Simulation summary

LDA gives Zr2Si in I4/mcm a cell volume (12 atoms) of 222.1 Å³ and a volume per atom of 18.51 Å³.

PBE gives 2H-aluminium phosphide a cell volume of 83.71 Å³ and a number of formula units Z of 2.

LDA predicts that Y3Au2 in P4/mbm has a cell volume of 234.6 Å³ and a number of atoms in the cell of 10.

r2SCAN gives Y3Zr3CoSn2 in P-62m a cell volume (9 atoms) of 222.1 Å³.

HSE06 predicts that sodium diselenide (NaSe) in P6_3/mmc has a cell volume of 205.3 Å³, a number of atoms in the cell of 8 and a volume per atom of 25.66 Å³.

r2SCAN+D3(BJ) gives aluminum thiophosphate (AlPS4) in I222 a cell volume of 289.0 Å³ and a number of formula units Z of 2.

r2SCAN+U predicts that Cu3Ru4O12 in Im-3 has a cell volume (38 atoms) of 398.2 Å³ and a volume per atom of 10.48 Å³.

r2SCAN predicts that YZr4Ru5 in P4/mmm has a cell volume (10 atoms) of 177.8 Å³.

r2SCAN gives Cu4LaP3 in P4/nmm a cell volume (Z = 2) of 245.9 Å³.

MACE-MPA-0 (machine-learned potential) predicts that InLa2O2 in I4/mmm has a cell volume of 239.6 Å³ and a number of formula units Z of 2.

r2SCAN+rVV10 predicts that Ta2K3AsSe11 in Cc has a cell volume of 1877 Å³ and a number of formula units Z of 4.

r2SCAN gives SnGeP4 in Pbam a cell volume of 584.4 Å³, a number of formula units Z of 4 and a volume per atom of 24.35 Å³.